Calculated properties

- D023 Cu3Zn: r²SCAN imaginary part of the dielectric constant due to interband transitions at 3 eV 7.1, imaginary part of the dielectric constant due to interband transitions at 5 eV 6.0
- V<sub>2</sub>MgAg<sub>2</sub>BaO<sub>8</sub> (P-3), Ho incorporated on the Ag sublattice, atomic chemical potentials pinned by the products of host decomposition: r2SCAN with HSE06 band edges (remark: further charges may be stable) defect formation energy ΔH_D,q (q = +2, E_F = E_V) -1.46 eV, defect formation energy ΔH_D,q (q = +1, E_F = E_V) 1.76 eV, defect formation energy ΔH_D,q (q = 0, E_F = E_V) 5.36 eV
- Li2NbBiO6 (R-3, rhombohedral): SevenNet-0 (machine-learned potential) lowest optical-branch frequency at the BZ center (negative for an imaginary mode) 79.60 cm-1
- Ca2SnS (R-3m, rhombohedral): r2SCAN+rVV10 EFG V_zz (S) 0.97 ×10²¹ V/m², EFG asymmetry parameter η at the S site 0.00, S NQCC (absolute value) 1.62 MHz, S NQR frequency ν_NQR (highest line) 0.812 MHz
- TiPdAs (Pnma, orthorhombic): r²SCAN resistivity–mean free path product along the worst axis 56.9 ×10⁻¹⁶ Ω m², transport spin polarization P_t 21 %
- Y2TiIr4Ge3 (P-4m2, tetragonal): r²SCAN imaginary part of the dielectric constant due to interband transitions at 3 eV 16, imaginary part of the dielectric constant due to interband transitions at 5 eV 9.8
- Y4AsPS2 (P2/m, monoclinic): r²SCAN E_form -2.10 eV/atom
- wurtzite GaP (P63mc, hexagonal), Sn on the Ga site (Sn_Ga): r2SCAN with HSE06 band edges full width at half maximum of the emission band at room temperature for hole capture at charge 0 0.22 eV